WTaS3Te (space group P3m1) | rev-vdW-DF2 | volume of the unit cell 123.5 Å³ | number of atoms in the cell 6
CsGdS2 (space group P63/mmc) | DFT-HSE06 | volume of the conventional unit cell 238.5 Å³ | number of atoms in the cell 8
GeSeS (space group Pmmn) | r²SCAN+D4 | volume of the unit cell (Z = 2) 144.5 Å³ | volume per atom 24.09 Å³
SrAg4Zn (space group P-6m2) | DFT-HSE06 | unit cell volume 130.9 Å³ | number of formula units Z 1
LiGeBO4 (space group I-4) | DFT-r2SCAN | unit cell volume 139.7 Å³ | number of formula units Z 2
Na2PtCl4 (space group P4/m) | DFT-r2SCAN | unit-cell volume 171.8 Å³ | number of atoms in the cell 7
Cu2SiTe3 (space group P42/mnm) | DFT-HSE06 | unit cell volume (24 atoms) 664.1 Å³
ordered Sn0.5Ge0.5Te0.125S0.125Se0.75 (space group Pm) | DFT-HSE06 | conventional cell volume 414.9 Å³ | number of atoms in the cell 16